Computed values

Compound  Space group  Functional  Result
Nb2CoPd  P4/mmm  r²SCAN  colour parameter L* 82; a* value 1; yellowness (b*) 5; colour coordinate C* (CIELAB) 5
SrAg4F12  Im-3m  r²SCAN  ⟨ε2^inter⟩ (800–2500 nm) 9.1
K6Tl2Sb3  C2/c  r²SCAN+rVV10 shifted to the HSE06 gap  computed energy difference ΔE (absorption onset minus band gap) 0.08 eV; absorption threshold for vertical transitions at α = 10 μm⁻¹ 0.62 eV; 589 nm absorption coefficient due to k-conserving transitions 29 per μm; photovoltaic efficiency limit of a 0.5 μm film from direct optical transitions 14.2 %
GdOAt  P4/nmm  r²SCAN+rVV10  electron affinity of the monolayer 2.95 eV; geometric thickness of one layer (without vdW radii) 6.19 Å; strain ε of the layer when freed from the bulk 0.0 %; repeat distance per layer in the bulk 9.49 Å; shortest interatomic distance between layers 4.35 Å
Lu5ZrMnCo9Si2  P3m1  r²SCAN  highest magnetic moment on any atom 2.75 μ_B; Js 0.42 T; abs(P(EF)) 0.00 %; energy advantage of parallel spin alignment over the best alternative arrangement 9 meV per magnetic atom
AgGaSeTe  I2_12_12_1  GGA-PBEsol  ΔHf -0.3 eV atom⁻¹
fluorite-structured CaF2(110)–Au(111) interface  -  r²SCAN+rVV10 with HSE06 band edges  Schottky barrier to the conduction band 5.59 eV
La7MnCl12  R-3  r²SCAN+rVV10  valence-band hole effective mass within the ab plane 26 mₑ; hole effective mass along c 6.6 mₑ